Q: What does r2SCAN+U give for sodium strontium molybdenum oxide (Na₃Sr₂MoO₆) [C2/m, #12]?
A: The hole effective mass along a direction 5° from [101] is 19 m0, the hole effective mass along a direction 3° from [101̄] is 45 m0 and the hole mass along the b-axis is 50 m0.

Task: estimate the r2SCAN+rVV10 result for C₂₃H₁₂OS₂ [C2, #5].
Answer: hole mass along the b-axis 7.7 m0 and hole eff. mass (c direction) 10 m0

Task: estimate the r2SCAN result for PbB₄O₇ [Pmn2₁, #31].
Answer: hole effective mass along the a axis 1.5 m0, hole mass along the b-axis 2.1 m0 and hole eff. mass (c direction) 2.5 m0

Q: What does r2SCAN+rVV10 give for Cs2Ag2NpSe4 [C2/m]?
A: The hole mass along the b-axis is 0.46 m0 and the hole effective mass along the a axis is 2.9 m0.

Q: What does r2SCAN+rVV10 give for KPb₂(CO₃)₂F [P6₃/mmc, #194]?
A: The hole effective mass mh* in the (001) plane is 0.84 m0 and the hole eff. mass (c direction) is 2.3 m0.

Task: estimate the r2SCAN+rVV10 result for potassium actinium tin sulfide (KAcSnS₄) [P2₁/m, #11].
Answer: hole mass along the b-axis 0.26 m0, m* of holes at 2° from the a-axis 3.6 m0 and hole effective mass at 2° from the normal to the ab plane 14 m0

Task: estimate the r2SCAN result for KHo(SO4)2·H2O [P21/c].
Answer: hole mass along the b-axis 22 m0, hole effective mass along a direction 3° from [101] 24 m0 and hole effective mass along a direction 5° from [101̄] 40 m0

Task: estimate the r2SCAN result for potassium plutonium vanadium oxide (KPuVO₅) [C2/c, #15].
Answer: hole eff. mass (c direction) 2.2 m0

Task: estimate the r2SCAN+rVV10 result for cesium lithium indium arsenide (Cs₂LiInAs₂) [Ibam, #72].
Answer: hole effective mass along the a axis 0.48 m0, hole eff. mass (c direction) 0.75 m0 and hole mass along the b-axis 3.7 m0

Task: estimate the r2SCAN+rVV10 result for rubidium silver phosphide (Rb₅AgP₂) [P6₃/mmc, #194].
Answer: hole effective mass mh* in the (001) plane 2.2 m0 and hole eff. mass (c direction) 2.2 m0